{"compound": "YZr3N4", "space_group": "Cmmm", "system": "spin-orbit: if heavy", "method": "linear response in r2SCAN", "electron-phonon coupling strength": 0.66}
{"compound": "C3N2Nb2Ti3", "space_group": "R3m", "method": "linear response in r2SCAN", "electron-phonon coupling strength": 0.16}
{"compound": "La2AgSi3", "space_group": "P-6m2", "method": "linear response in PBEsol", "electron-phonon coupling strength": 0.76}
{"compound": "ScTi4N5", "space_group": "R-3m", "method": "linear response in r2SCAN", "electron-phonon coupling strength": 0.67}
{"compound": "HgPd6Te2", "space_group": "I4mm", "method": "linear response in r2SCAN", "electron-phonon coupling strength": 0.44}